DFT results

| crystal | space group | case | method | result |
|---|---|---|---|---|
| orthorhombic BaRbS4Ta | Pnma | (100) facet, outermost layer S (out of BaS), subsurface Ba | r²SCAN+rVV10 | outer atoms move out from slab middle (S) -0.14 Å |
| trigonal SeSn3Te2 | P-3m1 | (10-10) facet, outermost layer a half-occupied layer of SnSe, subsurface SnTe | r²SCAN+rVV10 | outer atoms move out from slab middle (Se) -0.26 Å; outer atoms move out from slab middle (Sn) -0.23 Å |